Task: estimate the DFT-r2SCAN result for cubic intermetallic ScPd2Zn (Fm-3m).
Answer: mean Bader basin volume (Sc) 9.9 Å³, mean Bader basin volume (Pd) 19.9 Å³ and mean Bader basin volume (Zn) 13.3 Å³